Simulation summary

MoCo [#51] by WC → cell volume V (4 atoms) 50.16 Å³, volume per atom 12.54 Å³
WPdNi2 [#119] by r2SCAN+rVV10 → cell volume V (Z = 2) 100.6 Å³
LaFeAs2 [#11] by r2SCAN meta-GGA → cell volume V (Z = 2) 168.8 Å³, volume per atom 21.10 Å³
MoMn3AlAs4 [#6] by r2SCAN+rVV10 → cell volume V (72 atoms) 1295 Å³
PdNb2S3Se3 [#8] by PBE+D3(BJ) → cell volume V (Z = 2) 356.9 Å³
GdScH2Cl4 [#187] by r2SCAN+rVV10 → cell volume V 147.4 Å³, number of formula units Z 1
Ti2Ru [#164] by r2SCAN+rVV10 → cell volume V (6 atoms) 90.53 Å³, volume per atom 15.09 Å³
Cd2Sn2S3Te [#156] by optB88-vdW → cell volume V (8 atoms) 246.8 Å³